We ran r2SCAN+rVV10 with HSE06's edges on HfB (space group Cmcm) (partner: GaN(10-10)) and found that its electron Schottky barrier in contact with GaN(101̄0) from r2SCAN+rVV10 using HSE06 band edges is 1.28 eV and its hole Schottky barrier in contact with GaN(101̄0) from r2SCAN+rVV10 using HSE06 band edges is 1.96 eV.